r²SCAN+U shifted to the HSE06 gap gives Cd$_{2}$CoF$_{8}$Pb [P2/m, no. 10] a refractive index extrapolated to infinite wavelength of 1.68, an electronic part of the relative permittivity (ε$_{el}$) of 2.84, a 589 nm refractive index of 1.71, a zero-frequency electronic birefringence Δn(0) of 0.012, a Δn at 589 nm of 0.013 and an Abbe number of 43.